Calculated properties

1. bcc Na(100) on a cubic ZrC(100) substrate: r2SCAN+rVV10 interfacial work of separation 0.897 J/m2, shortest distance across the interface 2.51 Å, Φ(Na) − Φ(ZrC) -1.44 eV
2. BiSe2 (bismuth diselenide) (C2/m, No. 12), at T = 300 K: r2SCAN+rVV10 median v_g (heat carriers, highest-κ direction) 1.3 km s⁻¹, median phonon scattering time for heat-carrying modes in the direction of best heat conduction 11 ps